Formula, Symmetry, Method, Result
NaCaScF6, P42nm, r2SCAN shifted to the HSE06 gap, refractive index at 589 nm (across c) 1.42; refractive index at 589 nm (along c) 1.44
niobium platinum germanide (NbPtGe), P63mc, DFT-LDA, density of states within about 0.2 eV of the Fermi level 0.706 states/eV per atom
rubidium protactinium neptunium telluride (Rb4PaNp3Te8), R-3m, r2SCAN+rVV10, energy of formation -1.35 eV per atom
Nb4NiInC2, P-6m2, DFT (r2SCAN), mean Bader charge (Nb) 1.29 e; mean Bader charge (Ni) -0.94 e; mean Bader charge (In) -0.50 e; mean Bader charge (C) -1.87 e